With r2SCAN + SOC, we obtain for free holes in InGaTeO₆ (P3̄1c, no. 163) (remark: The holes are so heavy that they may hop rather than move in bands, which the calculation assumes) a Seebeck coefficient (1e+18 cm⁻³ doping, 300 K) of 823 uV/K, a Seebeck coefficient (1e+19 cm⁻³ doping, 300 K) of 625 uV/K, a Seebeck coefficient (1e+20 cm⁻³ doping, 300 K) of 427 uV/K and a Seebeck coefficient (1e+21 cm⁻³ doping, 300 K) of 232 uV/K. With r2SCAN+rVV10 with HSE06 band edges, we obtain for a substitutional magnesium impurity at the aluminum site in Ba₂CaAl₂P₄ (C2/m, no. 12) (in the growth that favours it most) a formation energy (charge 0, Fermi level at VBM) of 0.76 eV and a formation energy (charge -1, Fermi level at VBM) of 0.80 eV.